| Crystal | Space group | Method | Result |
|---|---|---|---|
| CaBi₄O₆Br₂ | No. 139 | HSE06+D3(BJ) | unit cell volume (26 atoms) 456.9 Å³; volume per atom 17.57 Å³ |
| Li3CuCr8Se16 | P-4m2 | DFT (r2SCAN) | unit cell volume 575.1 Å³; number of atoms in the cell 28 |